First-principles data

* NaLiCu2O4 [No. 8]: r2SCAN meta-GGA Cu 3d orbital occupancy per atom 9.0, centroid of the occupied Cu 3d PDOS (E_VBM = 0) -3.28 eV, O 2p orbital occupancy per atom 5.1, centroid of the occupied O 2p PDOS (E_VBM = 0) -2.98 eV
* La2PdSi3 [No. 191]: r2SCAN meta-GGA C11 204 GPa, C12 62.1 GPa, C13 50.2 GPa, C33 143 GPa, C44 55.6 GPa
* Zr4N2O5 [No. 108], biaxial ε_∥ = +1%, (110) plane: r2SCAN meta-GGA strain along the (110) plane normal -0.812 %
* SrTl2As2 [No. 166]: HSE06 hybrid DFT N(E) within ~0.2 eV of E_F 0.029 states/eV per atom